Calculated properties

formula; space group; method; result
orthorhombic MgTiCu4; Cmmm, orthorhombic; HSE06 hybrid DFT; "unit cell volume (12 atoms) 163.2 Å³; volume per atom 13.60 Å³"
InAl4PAs4; R3m; DFT (PBEsol); "unit cell volume (hexagonal axes) 699.7 Å³; number of formula units Z 3; volume per atom 23.32 Å³"
trigonal GaSbSe; P-3m1, trigonal; r2SCAN+rVV10; "unit cell volume 169.9 Å³; number of formula units Z 2"
tetragonal LiBO2; -; DFT (PBEsol); unit cell volume (16 atoms) 114.0 Å³